We ran r2SCAN+rVV10 shifted to the HSE06 gap on La1 Nd2 Te6 Tl3 (C2/m, monoclinic) (remark: 4f levels left out) and found that its calculated absorption onset energy minus bandgap is 1.25 eV, its lowest photon energy with direct absorption coefficient α$_{dir}$ ≥ 10 μm⁻¹ is 2.87 eV, its optical absorption coefficient for vertical transitions at a wavelength of 589 nm is 0.018 per μm and its photovoltaic efficiency limit of a 0.5 μm film from direct optical transitions is 6.0 %.

We ran r2SCAN+U shifted to the HSE06 gap on BaCo(SeO4)2 (R-3) and found that its lowest photon energy with direct absorption coefficient α$_{dir}$ ≥ 1 μm⁻¹ is 4.84 eV, its calculated absorption onset energy minus bandgap is 0.60 eV, its lowest photon energy with direct absorption coefficient α$_{dir}$ ≥ 10 μm⁻¹ is 5.88 eV, its optical absorption coefficient for vertical transitions at a wavelength of 589 nm is 0.00 per μm and its photovoltaic efficiency limit of a 0.5 μm film from direct optical transitions is 0.0 %.